With DFT-r2SCAN, we obtain for C2 Li2 O6 Zn1 (space group R-3, rhombohedral) an average QTAIM charge of Li of 0.91 e, an average QTAIM charge of Zn of 1.45 e, an average QTAIM charge of C of 2.37 e and an average QTAIM charge of O of -1.33 e.